According to HSE06, PdCuGa2 [P4/mmm] has a single-crystal elastic constant C13 of 124.0 GPa, a single-crystal elastic constant C33 of 127.6 GPa, a single-crystal elastic constant C44 of 54.67 GPa, a Hill-averaged Poisson ratio of 0.419, an isotropic aggregate VP of 4.106 km/s and a speed of sound (shear waves, polycrystal) of 1.531 km/s.

At the r2SCAN level, AcTaO4 [Cmc21] shows a crystallographic density Dx of 9.18 g/cm^3, a formation energy with respect to competing phases of -86 meV/atom and a cohesive energy (E_coh) of 7.34 eV atom⁻¹.

According to r²SCAN+U, Ni1 O9 P2 Sb1 [Pnma] has a volume of 12.9 Å3/atom.

According to HSE06 + SOC, electrons as charge carriers in Al4 P6 S18 [C2] has a thermopower S with 1e+18 carriers/cm³ at 900 K of -698 uV/K, a thermopower S with 1e+19 carriers/cm³ at 900 K of -500 uV/K, a thermopower S with 1e+20 carriers/cm³ at 900 K of -304 uV/K and a thermopower S with 1e+21 carriers/cm³ at 900 K of -123 uV/K.

At the r²SCAN+rVV10 level, Sc2SnTe5 [Cm] shows a volume of 30.7 Å3/atom.

At the r²SCAN+rVV10 with HSE06 band edges level, interstitial Ca in CaHAsO4·H2O [Pbcn] (remark: further charges may be stable) shows a (2+/0) transition level above the valence band of 3.52 eV and a (2+/0) transition level below the conduction band of 2.75 eV.

According to r²SCAN + SOC, In2 S5 Zn2 [P63mc] (remark: The undoped crystal's own electrons and holes change the coefficient by 10 μV/K or more up to 10¹⁹ per cm³ at 600 K and up to 10¹⁹ at 900 K, and the second set's often at heavier doping and lower temperature too. Those values, of which some even have their sign reversed, hang on the gap, and on giving electrons and holes the same relaxation time. r2SCAN usually makes a gap too narrow. HSE06 gives these bands a gap of 0.85 eV) has a S (undoped, τ ∝ 1/DOS, 300 K) of -616 uV/K, a S (undoped, τ ∝ 1/DOS, 600 K) of -320 uV/K and a S (undoped, τ ∝ 1/DOS, 900 K) of -218 uV/K.

At the PBEsol level, Ti4Ag3Au3 [Cmmm] shows a density of states within about 0.4 eV of the Fermi energy of 0.982 states/eV per atom, a near-EF spin polarization of 10.22 % and a maximum site-projected spin moment of 0.468 μ_B.

At the r2SCAN level, Au2 La8 Pt1 [C2/m] shows a density of states at the Fermi energy including spin-orbit interaction of 0.84 per eV per atom.

According to HSEsol, szomolnokite (FeSO4·H2O) [C2/c] has a calculated band gap Eg of 4.12 eV.

At the r²SCAN+rVV10 with HSE06 band edges level, I4/mcm SrS2 (112)/P-4m2 Ga2AsP (001) [zincblende (100)] shows a hole barrier from SrS2 into Ga2AsP of -0.37 eV and an electron barrier from Ga2AsP into SrS2 of 0.24 eV.

According to r2SCAN, Ac1 Cu1 La1 S4 [P21/m] has a small-sphere absorption in water over the 400–700 nm range of 7.3 μm²/μm³ and a small-sphere absorption in water over the 700–1350 nm range of 9.8 μm²/μm³.

According to PBE, Ti3O5(OH)2 [C2/m] has a lattice parameter along the a axis of 16.356 Å, a c-axis lattice parameter of 9.534 Å and a ∠(a, c) of 99.70 °.

At the r²SCAN+U level, a (011)-oriented Cr1 O7 P2 Sr1 surface [P21/c] (terminated by Sr over half a plane of O, Cr and O) shows a surface energy per unit area of 0.78 J m⁻².

At the r²SCAN+U level, Li3 O8 Ti1 V3 [C2/m] shows an E_above_hull of 37 meV/atom and a crystallographic density Dx of 3.98 g/cm^3.

At the r²SCAN+rVV10 level, C4H6ClLiO6 [P-1] shows a chlorine 3p occupation number per atom of 1.4 and an occupied Cl 3p band centre relative to the VBM of -7.08 eV.